Formula	Space group	Theory	Remark	E_form [eV per atom]	measured
Mo11W12TiO48	#65	r2SCAN+U	-	-2.15	-
YLa3Si8	#191	r2SCAN	-	-0.63	-
Pt2Cd2SiGe	#26	r2SCAN	-	-0.36	-
Sn2GeSi9	#156	r2SCAN-L	-	0.12	-
Al3Pd4Hf	#166	HSE06	doubtful: it includes the strain energy of another functional's geometry	-0.97	-
Cu12Mo3O36S5	#6	r2SCAN	-	-1.28	-
Cs2U2ZrSe6	C2/m	r2SCAN+rVV10	-	-1.62	-
Ti15ZrO32	#115	r2SCANh	-	-3.38	-
ZnPtNb	#187	PBEsol	-	-0.52	-
Ti3Fe2Pt	P4/mmm	LDA	-	-0.64	-
cerium dialuminide (CeAl2)	#227	PBE	-	-0.46	formation enthalpy = -0.607 eV/atom (298 K)
ZnBa2N2	#139	optB88-vdW	doubtful: it includes the strain energy of another functional's geometry	-0.64	-